Simulation summary

formula, space group, method, calculated smallest direct gap [eV], measured
AgYTe2, #10, AM05, 0.973, -
orthorhombic ZnCu2SiSe4, -, LDA, 0.390, "smallest direct gap 2.35 eV (wurtz-stannite, 300 K)"